{"compound": "BaLa3(BO3)4", "space_group": "R32", "method": "DFT-r2SCAN", "electronic density of states at the Fermi level N(E_F) [per eV per atom]": 0.54}
{"compound": "Ca3Ga4Ge4", "space_group": "C2/m, #12", "method": "DFT-r2SCAN", "electronic density of states at the Fermi level N(E_F) [per eV per atom]": 0.25}